Simulation summary

Crystal & Space group & Theory & Result \\
\hline
intermetallic La$_{3}$Ag$_{4}$Sn$_{2}$ & No. 12 & r²SCAN & elastic modulus c$_{46}$ -1.7 GPa \\
ordered Mg$_{0.5}$Hg$_{0.5}$Te & No. 31 & r2SCAN+rVV10 and r2SCAN & elastic modulus c$_{44}$ 18.7 GPa; elastic modulus c$_{55}$ 18.9 GPa; elastic modulus c$_{66}$ 7.5 GPa \\
monoclinic europium sesquioxide & - & r²SCAN & elastic modulus c$_{11}$ 147 GPa; elastic modulus c$_{12}$ 123 GPa; elastic modulus c$_{13}$ 54.2 GPa; elastic modulus c$_{22}$ 236 GPa; elastic modulus c$_{23}$ 88.6 GPa; elastic modulus c$_{33}$ 248 GPa \\
Ba3Sn2S7 & P21/c & r2SCAN+rVV10 & elastic modulus c$_{46}$ -1.0 GPa \\
intermetallic Y$_{3}$Mg$_{2}$Ir$_{3}$Zn & No. 38 & r²SCAN & elastic modulus c$_{44}$ 41.9 GPa; elastic modulus c$_{55}$ 53.3 GPa; elastic modulus c$_{66}$ 51.9 GPa \\
LaMn2B2 & I4/mmm & r²SCAN & elastic modulus c$_{11}$ 213 GPa; elastic modulus c$_{12}$ 89.1 GPa; elastic modulus c$_{13}$ 73.8 GPa; elastic modulus c$_{33}$ 158 GPa; elastic modulus c$_{44}$ 50.9 GPa; elastic modulus c$_{66}$ 97.4 GPa \\
ordered Mg$_{0.5}$Zn$_{1.5}$IrGe & No. 156 & r²SCAN & elastic modulus c$_{11}$ 272 GPa; elastic modulus c$_{12}$ 168 GPa; elastic modulus c$_{13}$ 50.1 GPa; elastic modulus c$_{33}$ 229 GPa; elastic modulus c$_{44}$ 51.0 GPa; elastic modulus c$_{14}$ -2.9 GPa \\
C9H8CuN4O3 & P-1 & r2SCAN+rVV10 & elastic modulus c$_{11}$ 25.5 GPa; elastic modulus c$_{12}$ 8.2 GPa; elastic modulus c$_{13}$ 9.2 GPa; elastic modulus c$_{22}$ 31.2 GPa; elastic modulus c$_{23}$ 24.3 GPa; elastic modulus c$_{33}$ 32.8 GPa \\
intermetallic ScPdPt$_{2}$ & No. 123 & r²SCAN & elastic modulus c$_{11}$ 274 GPa; elastic modulus c$_{12}$ 166 GPa; elastic modulus c$_{13}$ 156 GPa; elastic modulus c$_{33}$ 271 GPa; elastic modulus c$_{44}$ 101 GPa; elastic modulus c$_{66}$ 113 GPa \\
Ga2SeS2 & Cc & r²SCAN & elastic modulus c$_{11}$ 57.1 GPa; elastic modulus c$_{12}$ 16.8 GPa; elastic modulus c$_{13}$ 19.8 GPa; elastic modulus c$_{22}$ 56.9 GPa; elastic modulus c$_{23}$ 25.4 GPa; elastic modulus c$_{33}$ 113 GPa \\
silver indium ditelluride (AgInTe$_{2}$) & No. 33 & r2SCAN+rVV10 & elastic modulus c$_{44}$ 11.4 GPa; elastic modulus c$_{55}$ 10.7 GPa; elastic modulus c$_{66}$ 12.9 GPa \\
TbCu2In & Fm-3m & r²SCAN & elastic modulus c$_{11}$ 144 GPa; elastic modulus c$_{12}$ 71.6 GPa; elastic modulus c$_{44}$ 49.9 GPa \\
SrFeSn3 & I4mm & r²SCAN & elastic modulus c$_{11}$ 73.9 GPa; elastic modulus c$_{12}$ 37.1 GPa; elastic modulus c$_{13}$ 37.2 GPa; elastic modulus c$_{33}$ 74.8 GPa; elastic modulus c$_{44}$ 16.3 GPa; elastic modulus c$_{66}$ 25.5 GPa \\
intermetallic LaMg$_{2}$Zn$_{2}$Sn$_{2}$ & No. 166 & r²SCAN & elastic modulus c$_{11}$ 94.9 GPa; elastic modulus c$_{12}$ 42.8 GPa; elastic modulus c$_{13}$ 30.3 GPa; elastic modulus c$_{33}$ 109 GPa; elastic modulus c$_{44}$ 42.2 GPa; elastic modulus c$_{14}$ 18.6 GPa \\
strontium aluminum tantalate (Sr$_{2}$AlTaO$_{6}$) & No. 123 & r²SCAN & elastic modulus c$_{11}$ 384 GPa; elastic modulus c$_{12}$ 101 GPa; elastic modulus c$_{13}$ 105 GPa; elastic modulus c$_{33}$ 296 GPa; elastic modulus c$_{44}$ 123 GPa; elastic modulus c$_{66}$ 127 GPa \\
Y2Ir3Ga & P63/mmc & r²SCAN & elastic modulus c$_{11}$ 306 GPa; elastic modulus c$_{12}$ 109 GPa; elastic modulus c$_{13}$ 116 GPa; elastic modulus c$_{33}$ 288 GPa; elastic modulus c$_{44}$ 47.7 GPa \\